Formula, Space group, Functional, Result
Pb2SnCl6, #166, vdW-DF3-opt1, "unit-cell volume (hexagonal axes, Z = 3) 791.1 Å³"
RbV2Se2F, P4/mmm, DFT (r2SCAN), unit cell volume (Z = 1) 131.6 Å³
YScSe2, #8, hybrid DFT (HSE06), unit-cell volume 176.3 Å³; number of formula units Z 2
MgGa2GeO6, R3, r2SCAN+rVV10, unit-cell volume (hexagonal axes) 285.6 Å³; number of atoms in the cell 30; volume per atom 9.520 Å³
In4AlP4Sb, #160, r2SCAN+rVV10+SOC, "unit cell volume (hexagonal axes, 30 atoms) 781.7 Å³"
Pb2CaBiBr2Cl, P4/mmm, DFT-LDA, unit cell volume (Z = 1) 228.3 Å³; volume per atom 32.62 Å³
thortveitite-type zinc diphosphate, -, DFT-LDA, cell volume 230.0 Å³; number of atoms in the cell 22; volume per atom 10.46 Å³
FeCoNi4Zn2C2, #139, DFT (r2SCAN), unit-cell volume (20 atoms) 205.5 Å³
TiMoNi2Al4, #25, DFT (r2SCAN), conventional cell volume (8 atoms) 110.4 Å³
Pb2TiReO6, #25, r2SCAN+U, cell volume V 125.8 Å³; number of formula units Z 1
moissanite-6H (silicon carbide), -, DFT (PBEsol), cell volume 124.0 Å³; number of formula units Z 6
Sr2Sn, Pnma, DFT (r2SCAN), unit cell volume (Z = 4) 459.6 Å³; volume per atom 38.30 Å³
Sc2HfZrN4, #123, DFT (r2SCAN), volume of the unit cell 92.48 Å³; number of formula units Z 1
SnHgS2, #123, vdW-DF-C09, cell volume (Z = 1) 87.83 Å³; volume per atom 21.96 Å³
AlNbO3, #4, DFT (r2SCAN), unit cell volume (20 atoms) 216.2 Å³
B5P2AsBi2, #1, PBEsol+D3(BJ), volume of the unit cell (10 atoms) 145.7 Å³; volume per atom 14.57 Å³
HfNbSn, #139, DFT (PBEsol), unit cell volume (Z = 4) 244.2 Å³
AuRhSe4, #10, DFT (r2SCAN), cell volume (6 atoms) 132.4 Å³
CaAuBi2, I4/mmm, r2SCAN+rVV10, volume of the unit cell (Z = 4) 420.3 Å³; volume per atom 26.27 Å³
HfNb2C2, #71, DFT (r2SCAN), unit cell volume (Z = 2) 138.9 Å³
GaNbO4 (gallium niobate), #18, DFT (PBEsol), unit cell volume (12 atoms) 128.6 Å³
rhombohedral aluminium carbide, -, DFT (r2SCAN), unit-cell volume (hexagonal axes) 240.7 Å³; number of formula units Z 3; volume per atom 11.46 Å³
ZrNi3Ga2, P63/mmc, DFT (r2SCAN), volume of the unit cell 162.7 Å³; number of formula units Z 2
Mg2HgCdSe4, #156, DFT (r2SCAN), conventional cell volume 221.8 Å³; number of formula units Z 1
Al5As2Sb3, I-4m2, DFT (r2SCAN), volume of the conventional unit cell (20 atoms) 533.9 Å³; volume per atom 26.69 Å³
SrCaIr4, F-43m, DFT (r2SCAN), conventional cell volume 442.1 Å³; number of formula units Z 4
B2 PdCa, -, DFT (r2SCAN), unit cell volume 43.04 Å³; number of atoms in the cell 2; volume per atom 21.52 Å³
Fr2NiH4, I4/mmm, PET-MAD-S 1.6 (machine-learned potential), unit cell volume 355.1 Å³; number of atoms in the cell 14
Sr3PbSeS3, #221, r2SCAN+rVV10, volume of the unit cell 222.1 Å³; number of atoms in the cell 8
IrSiAs, #31, DFT (r2SCAN), unit cell volume 97.74 Å³; number of atoms in the cell 6
Eu2Ni2Si, Immm, DFT (r2SCAN), unit cell volume 193.9 Å³; number of formula units Z 2
AcThBiTe, #123, DFT (r2SCAN), unit-cell volume 143.6 Å³; number of atoms in the cell 4